We ran r²SCAN on a learned potential's paths on vacancy-mediated Al self-diffusion in Ti₄W₂Al₃C₃ (titanium tungsten aluminum carbide) (C2/c) (path: the easiest) and found that its migration barrier is 1.02 eV.
We ran r2SCAN meta-GGA on interstitial Mn diffusion in zincblende boron monoarsenide (neutral, unpaired electrons: 3) (remark: this method missed its lab check) and found that its energy barrier for migration in three dimensions is 1.84 eV.
We ran RPA+ on HSE06's orbitals on interstitial Pt diffusion in diamond-cubic elemental silicon (neutral) and found that its energy barrier for migration in three dimensions is 0.28 eV.
When interstitial H diffusion in fluorite-type nickel disilicide is calculated with r2SCAN meta-GGA (remark: The final single points moved r2SCAN's barrier by +0.24 eV, so it depends on the k-points, or on which electronic state a run finds), the 3D migration energy barrier E_m is 0.31 eV.
We ran HSE06 hybrid DFT on diffusion of O-site C via O vacancies in corundum aluminium oxide (-2 charge state) (remark: At the highest saddle the closed shell isn't the lowest electronic state; this method missed its lab check) and found that its energy barrier for migration in three dimensions is 5.13 eV.
We ran r²SCAN on a learned potential's paths on interstitial Pd diffusion in D022 Pd₃V (I4/mmm) (path: the easiest) and found that its migration barrier is 0.30 eV.
We ran RPA+ on r²SCAN's orbitals on interstitial Ar diffusion in β-trisilicon tetranitride (neutral) (remark: this method missed its lab check) and found that its migration barrier along [0 0 1] is 0.04 eV.
We ran r2SCAN meta-GGA on interstitial Hf diffusion in orthorhombic disilicon dinitride oxide (+2 charge state, unpaired electrons: 2) and found that its migration barrier along [0 0 1] is 1.24 eV and its diffusion barrier in the (1 0 0) plane (upper limit) is 3.79 eV.
We ran r2SCAN meta-GGA on Li migration by the interstitial mechanism in BN (F-43m) (zinc-blende, charge +1) and found that its 3D migration energy barrier E_m is 1.78 eV.
We ran r²SCAN on a learned potential's paths on Sr migration by the interstitial mechanism in Sr3La(CN2)2F5 (Cm) (charge: 2, path: the easiest) and found that its migration barrier is 1.00 eV.
We ran RPA+ on r²SCAN's orbitals on interstitial F diffusion in tetragonal strontium titanium oxide (-1 charge state) (remark: this method missed its lab check) and found that its migration barrier in the (1 1 0) plane is 0.93 eV.
When interstitial In diffusion in zincblende cadmium(II) telluride (+1 charge state) is calculated with HSE06 hybrid DFT, the 3D migration energy barrier E_m is 0.81 eV.
When interstitial Pd diffusion in bulk 2H-molybdenum(IV) sulfide (neutral) is calculated with RPA+ on r²SCAN's orbitals (remark: this method missed its lab check), the migration barrier in the (0 0 1) plane is 0.57 eV.
When interstitial H diffusion in β-gallia (+1 charge state) is calculated with HSE06 hybrid DFT (remark: this method missed its lab check), the migration barrier along [0 1 0] is 0.37 eV.
When Zn migration by the interstitial mechanism in SiO2 (α-quartz, charge 0) is calculated with RPA+ on HSE06's orbitals (remark: this method missed its lab check), the migration barrier along [0 0 1] is 0.08 eV.
We ran HSE06 hybrid DFT on interstitial Pt diffusion in diamond-cubic germanium (neutral) and found that its energy barrier for migration in three dimensions is 0.44 eV.
We ran r²SCAN on a learned potential's paths on Al migration by the vacancy mechanism in Ru2Al3 (I4/mmm) (path: the easiest) and found that its migration barrier is 0.92 eV.
We ran r²SCAN on a learned potential's paths on vacancy-mediated Be self-diffusion in orthorhombic beryllium silicon nitride (Pna2₁) (ion charge: 2, path: the easiest) and found that its migration barrier is 1.99 eV.
We ran HSE06 hybrid DFT on interstitial Cr diffusion in zincblende zinc telluride (neutral, unpaired electrons: 4) (remark: The search reached its limit of time before it had tried every likely hop, so a lower path is likelier than usual; In r2SCAN, at the highest saddle, a mostly filled level lies 0.15 eV above the host's conduction edge, so with that method's gap the defect may not hold this charge there; The lowest form's or the saddle's largest moves, in the smaller cell and then in HSE06, add up to over 0.8 Å, so HSE06's value is less sure) and found that its 3D migration energy barrier E_m is 0.84 eV.
We ran r²SCAN on a learned potential's paths on interstitial Zn diffusion in Ca₆Zn₁₆N (calcium zinc nitride) (Im3̄m) (path: the easiest) and found that its migration barrier is 0.05 eV.
We ran RPA+ on HSE06's orbitals on interstitial Cu diffusion in rutile germanium oxide (+2 charge state, unpaired electrons: 1) (remark: this method missed its lab check) and found that its migration barrier along [0 0 1] is 0.37 eV.
When Cr migration by the interstitial mechanism in HfO2 (P21/c) (monoclinic, charge +3, unpaired electrons: 3) is calculated with r2SCAN meta-GGA, the migration barrier along [1 0 1] is 2.56 eV and the three-dimensional diffusion barrier (upper limit) is 3.10 eV.
When interstitial Co diffusion in 4H-carborundum (neutral, unpaired electrons: 1) is calculated with HSE06 hybrid DFT (remark: this method missed its lab check), the migration barrier in the (0 0 1) plane is 1.77 eV.
We ran r²SCAN on a learned potential's paths on vacancy-mediated Ba self-diffusion in tribarium silicate (I4/mcm) (ion charge: 2, path: the easiest) and found that its migration barrier is 1.35 eV.